Within r2SCAN, Ca2MgWO6 (R3) is found to have a net moment per formula unit of 0.00 μB.
Within r2SCAN+rVV10, SrPb2(PF6)F5 (#1) is found to have a net moment per formula unit of 0.00 μB.
Within LDA, iron orthotantalate (#14) (remark: not the ground state) is found to have a net moment per formula unit of 4.62 μB.
Within r2SCAN+rVV10, La2TiNiO6 (#225) (remark: another spin order may be lower) is found to have a total magnetic moment of 2.0 μB per formula unit.
Within TASK, FeAuF6 (R-3) is found to have a magnetic moment of 3.00 μB/formula unit.
Cr3Zn2C (#213) was studied in r2SCAN, where its net magnetic moment equals 2.38 μB/formula unit.
KHg2Sn2 (#139) was studied in PBE, where its net magnetic moment equals 0.00 μB per formula unit.
Eu2HIF2 (P-3m1) was studied in r2SCAN+rVV10, where its total magnetic moment equals 14.00 μB/formula unit.